Simulation summary

crystal & symmetry & case & method & remark & result \\
\hline
BaCoNiP2(1 0 0) surface & #119 & 5.7 Å thick film & PBEsol & - & work function 3.68 eV \\
MgNiGa4O8 & #160 & - & r2SCAN+U and HSE06 & signs depend on the cell's orientation & d15 -1.3 pC/N; d22 1.1 pC/N; d31 -0.6 pC/N; d33 1.4 pC/N \\